How well do first-principles methods describe antifluorite Li2Se (Fm-3m)?

Formation energy. Calculations give -1.42 eV/atom with r²SCAN+rVV10, -1.309 eV/atom with LDA, -1.401 eV/atom with PBE0, -1.256 eV/atom with PBEsol, -1.429 eV/atom with r2SCAN, -1.3 eV/atom with rev-vdW-DF2, -1.296 eV/atom with rVV10, -1.328 eV/atom with PBE+D3, -1.435 eV/atom with PET-MAD (a learned potential that was trained on r²SCAN), at its own relaxed structure and not DFT's, -1.379 eV/atom with LAK, -1.271 eV/atom with PBE, -1.232 eV/atom with revPBE, -1.504 eV/atom with r²SCAN0 and -1.389 eV/atom with HSE06. In the lab it is -425.9 kJ/mol, or -1.471 eV/atom (formation enthalpy, 298.15 K, bomb calorimetry).

Cohesive energy. Calculations give 3.32 eV/atom with r2SCAN, 3.4 eV/atom with r²SCAN+rVV10, 3.2 eV/atom with RPA, on the r²SCAN structure, 3.38 eV/atom with diffusion Monte Carlo, on the r²SCAN structure and 3.43 eV/atom with AFQMC, on the r²SCAN structure. Experiment gives 224 kcal/mol, or 3.24 eV per atom (298 K) and 3.34 eV per atom (heats of formation).

Entropy at 300 K. Calculations give 75 J/(K mol Li2Se) with PBEsol, 77.04 J/(K mol Li2Se) with PBE and 76.86 J/(K mol Li2Se) with PET-OMAD-S (machine-learned potential). Measurements give 71.2 J/(mol K) (standard entropy, 298 K).